Computed values

C₃Fe₃Ti₂V₄ in C2/c | DFT-r2SCAN | E_f -0.43 eV atom⁻¹